First-principles data

Compound  Symmetry  Theory  Result
Zr3BiTe  P4/nmm  r2SCAN+rVV10  cell volume V (10 atoms) 255.3 Å³
MgSb₂O₆ (magnesium antimonate)  P3̄1m  vdW-DF3-opt1  cell volume V 105.9 Å³; number of atoms in the cell 9
Ta3Nb5  Im-3m  SOGGA  cell volume V 279.4 Å³; number of atoms in the cell 16
W4NiGaC2  P-6m2  LDA  cell volume V (8 atoms) 100.5 Å³
SrWO4  Cmc21  r2SCAN  cell volume V 323.5 Å³; number of atoms in the cell 24
Li₅NCl₂  P2/m  PBE  cell volume V (16 atoms) 225.6 Å³; volume per atom 14.10 Å³
WTiP  Pmmn  PBEsol  cell volume V (6 atoms) 87.55 Å³
Li₄NH (lithium nitride hydride)  I4₁/a  MACE-MPA-0 (machine-learned potential)  cell volume V (24 atoms) 235.0 Å³